Simulation summary

Ba6NiAu [P-31c, no. 163] by r2SCAN meta-GGA => unit cell volume 816.2 Å³, number of atoms in the cell 16, volume per atom 51.01 Å³
SnGeCSi5 [Cm, no. 8] by MACE-MPA-0 (machine-learned potential) (remark: doubtful: it relaxed to a cell whose proportions differ from the given one's by over 8%) => volume of the conventional unit cell 306.9 Å³, number of formula units Z 2
Y3RhIn3Sn2 [P-62m] by r2SCAN meta-GGA => unit cell volume 216.1 Å³, number of formula units Z 1
Ga7AlSe5S3 [P3m1, no. 156] by rev-vdW-DF2 => unit cell volume 379.9 Å³, number of formula units Z 1
HgPbS [P3m1] by GGA-PBEsol => unit-cell volume (Z = 1) 80.17 Å³, volume per atom 26.72 Å³
In5PAsSb3 [R3m] by PBE+D3(BJ) => unit cell volume (hexagonal axes) 961.4 Å³, number of formula units Z 3
AgBi6S9 [C2/m, no. 12] by r2SCAN+rVV10 => unit cell volume 802.9 Å³, number of formula units Z 2
Rb2K4O3 [C2/m, no. 12] by HSE06 hybrid DFT => conventional cell volume 418.1 Å³, number of formula units Z 2, volume per atom 23.23 Å³
Pt5C2O2Cl10 [Cm, no. 8] by r2SCAN+D4 => unit cell volume (Z = 2) 887.7 Å³, volume per atom 23.36 Å³
SbTe4 [P4/mcc, no. 124] by GGA-PBE => cell volume V (Z = 2) 338.6 Å³, volume per atom 33.86 Å³
wurtzite MgTe by PET-OMat-S (machine-learned potential) => cell volume V 138.1 Å³, number of formula units Z 2
Sc2CSb [P63/mmc, no. 194] by HSE06 hybrid DFT => cell volume V 142.8 Å³, number of atoms in the cell 8
NiAs-type NbS by r2SCAN meta-GGA => unit cell volume 63.62 Å³, number of formula units Z 2, volume per atom 15.91 Å³
3C-SiC [F-43m] by Tersoff (force field) => cell volume (Z = 4) 80.68 Å³
Mg5S2Te3 [I-4m2, no. 119] by HISS => volume of the conventional unit cell 571.4 Å³, number of formula units Z 2
Sc4Zn3Mg [R-3m] by r2SCAN meta-GGA => cell volume (hexagonal axes) 467.3 Å³, number of formula units Z 3